monoclinic In2GaAsP2 (No. 9) by DFT-PBEsol -> cell volume 583.7 Å³, number of formula units Z 4, volume per atom 24.32 Å³
tetragonal Fe3Co2Ni3 (No. 115) by PET-OMat-S (machine-learned potential) -> cell volume 89.42 Å³, number of formula units Z 1
triclinic Mg3Zn2S4Te (No. 1) by AM05 -> cell volume 230.5 Å³, number of atoms in the cell 10
trigonal SnPb2Si3Ge6 (No. 157) by MS2 -> cell volume 308.1 Å³, number of formula units Z 1, volume per atom 25.67 Å³